First-principles data

r²SCAN gives Mg3Ni2Ga9 in Immm a width of the energy range where the principal components of Re ε differ in sign of 0.00 eV and an average interband ε₂ between 800 and 2500 nm of 46.
r²SCAN gives Ag2InGaO4 in R-3m a theoretical density of 7.23 g/cm3, an energy relative to the most stable decomposition products of 49 meV atom⁻¹ and an E_coh of 4.08 eV per atom.
r2SCAN + spin-orbit coupling gives AgPt2S4 in P2/m (remark: The undoped crystal's own electrons and holes change the coefficient by 10 μV/K or more up to 10¹⁸ per cm³ at 600 K and up to 10¹⁹ at 900 K, and the second set's often at heavier doping and lower temperature too. Those values, of which some even have their sign reversed, hang on the gap, and on giving electrons and holes the same relaxation time. r2SCAN usually makes a gap too narrow. HSE06 gives these bands a gap of 1.12 eV) a σ_3/τ (undoped, 300 K) of 0.00016 ×10¹⁸ per Ω m s, a σ_3/τ (undoped, 600 K) of 0.048 ×10¹⁸ per Ω m s and a σ_3/τ (undoped, 900 K) of 0.42 ×10¹⁸ per Ω m s.
r2SCAN+rVV10 predicts that TiAsSe4 in C2/m has a per-atom electron population of the occupied Ti(3d) states of 2.6, an occupied Ti 3d band center relative to the Fermi level of -2.37 eV, a per-atom electron population of the occupied As(4s) states of 1.8, an occupied As 4s band center relative to the Fermi level of -10.87 eV, a per-atom electron population of the occupied As(4p) states of 2.8 and a per-atom electron population of the occupied Se(4p) states of 4.4.
r2SCAN+U gives Mn3OF5 in P-1 an energy above the convex hull of 42 meV atom⁻¹ and a theoretical density of 4.17 g/cm3.
r²SCAN gives Hf2Ni2GaSb in I-42d an electron effective mass m_n* (density of states) of 0.96 m₀, a CB effective density of states at 300 K of 2.4e+19 per cm³, an energy separation between the two lowest conduction bands of 0.00 eV, an effective mass of holes of 0.85 m₀, a hole density-of-states effective mass of 3.5 m₀ and a VB effective density of states at 300 K of 1.6e+20 per cm³.
r2SCAN, from the Fermi surface gives CsHo2Te3 in P63/mmc a mean intraband plasma frequency of 2.75 eV.
r²SCAN gives YScMgGa in F-43m a reflectance at 450 nm of 52 %, a reflectance at 550 nm of 52 %, a reflectance at 633 nm of 58 % and a reflectance at 650 nm of 57 %.
r²SCAN predicts that ZrTiIr2Sb2 in Pm has a bulk modulus K of 166 GPa.
r2SCAN+rVV10 shifted to the HSE06 gap gives C3H9AsN6O4 in P-1 a n (λ = 589 nm, E at 47° to a) of 1.51, a RI at 589 nm (vibration direction 37° from b) of 1.78 and a n (λ = 589 nm, E at 48° to a) of 1.82.
r2SCAN with HSE06 band edges gives Li substituting for Sr in SrCa2O3 in P-3m1 (growth conditions giving the lowest defect formation energy) (remark: further charges may be stable) a formation energy with the Fermi level at midgap of -0.23 eV.
r²SCAN predicts that InGa6As5Sb2 in Imm2 (at 3 GPa) has a maximum first-shell Ga–neighbour separation r_max of 2.577 Å and a relative volume variation of -4.198 %.
r²SCAN predicts that V2Ni9Sb in P4/mmm has a magnetization M of 0.00 μ_B/atom.
HSE gives Y2CuFeO6 in P2_1/c a theoretical band gap E_g of 1.67 eV.
r²SCAN gives Hf2MoAl3 in P6_3/mmc an E_f of -0.43 eV per atom.
r2SCAN+rVV10 with HSE06 band edges gives a Se monovacancy in 2H-MoSe2 in P6_3/mmc (remark: The perfect crystal gains by a distortion that a defect or a carrier set off in another calculation, so it is probably unstable at 0 K, and these numbers are for the undistorted form) a (0/-1) CTL above the VBM of 0.99 eV and a (0/-1) CTL below the CBM of 0.48 eV.
r²SCAN gives MgCoC in Cmmm a maximum magnetic moment on an individual atom of 0.98 μ_B, a saturation magnetisation μ_0M_s of 0.00 T, an abs(P(E_F)) of 0.00 % and an E(lowest non-FM order) − E(FM) of -6 meV per magnetic atom.
HSE gives TaNb2Au6 in R-3m (at 6 GPa) a wavenumber of the lowest-lying optical phonon at the Brillouin zone centre (negative if imaginary) of 52.08 cm-1.
r²SCAN gives Sr2LaRuO6 in C2/m a per-atom electron population of the occupied La(5d) states of 1.3, a band center ε_5d − E_VBM of occupied La states of -2.90 eV, a per-atom electron population of the occupied La(4f) states of 0.3, a band center ε_4f − E_VBM of occupied La states of -1.88 eV, a per-atom electron population of the occupied Ru(4d) states of 5.5 and a band center ε_4d − E_VBM of occupied Ru states of -4.05 eV.
r²SCAN gives a SrAg2S2(110) slab in I4_1/amd a surface energy of 0.57 J m⁻².
HSE predicts that Cs2V3O8 in P4bm has a largest sphere-integrated V moment magnitude of 0.68 μ_B.
r²SCAN gives HfZr2Sn in P4/mmm an imaginary part of the dielectric constant due to interband transitions at 3 eV of 16 and an imaginary part of the dielectric constant due to interband transitions at 5 eV of 9.7.
r²SCAN gives Mg3InSn2 in Cmmm a shear modulus of elasticity of 13.2 GPa, a Young's modulus of 36.3 GPa, a lateral contraction ratio ν of 0.38, a theoretical density of 5.08 g/cm3, an incompressibility K of 49.6 GPa and a universal anisotropy factor A_U of 1.1.
r²SCAN predicts that SrCu2SiS4 in I-42m has an electron effective mass of 0.48 m₀.
r²SCAN gives Hf6CO in P-31c a real permittivity ε′ at 633 nm of 4.8 and an imaginary part of the dielectric function at 633 nm of 18.
GGA-PBEsol gives Ba2LaVO6 in Fm-3m a wavenumber of the lowest-lying optical phonon at the Brillouin zone centre (negative if imaginary) of -112.8 cm-1.
r²SCAN gives Mo2AlB2 in P4/mbm an electric field gradient (EFG) V_zz at molybdenum nuclei of -3.29 ×10²¹ V/m², an asymmetry parameter η of the Mo EFG tensor of 0.04, a magnitude of C_Q(Mo) of 1.75 MHz, a highest pure quadrupole resonance frequency of molybdenum of 0.524 MHz, an electric field gradient (EFG) V_zz at aluminum nuclei of -0.92 ×10²¹ V/m² and an asymmetry parameter η of the Al EFG tensor of 0.00.
r²SCAN predicts that Sr3Ga3Si in C2/m has an absorption cross section per unit volume of a small sphere in water from 400 to 700 nm of 17 μm²/μm³ and an absorption cross section per unit volume of a small sphere in water from 700 to 1350 nm of 6.2 μm²/μm³.
r2SCAN+rVV10 predicts that VHSe in P2_1/m has a reflectance at 450 nm of 42 %, a reflectance at 550 nm of 40 %, a reflectance at 633 nm of 34 % and a reflectance at 650 nm of 33 %.
r²SCAN predicts that La2PtSn3 in Pmm2 has a cell volume per atom of 27.9 Å³ per atom.
r²SCAN predicts that Mn2GeSe4 olivine (absolute temperature 300 K) has a lattice thermal conductivity κ_L in the a direction of 1.1 W/(m K), a κ_ph ∥ b of 1.6 W/(m K) and a lattice thermal conductivity κ_l in the c direction of 2.1 W/(m K).
DFT-LDA predicts that CoInSi in P21/m has an average DOS within approximately ±0.2 eV of the Fermi level of 0.538 states/eV per atom.